1. Sr2AuGe (space group P21/m): DFT-r2SCAN L* value 75, CIE a* 3, yellowness (b*) 10, CIELAB chroma C* 10
2. VNi5Zn4 (space group P4/mmm): DFT-r2SCAN L* value 81, CIE a* 0.00, yellowness (b*) 10, CIELAB chroma C* 10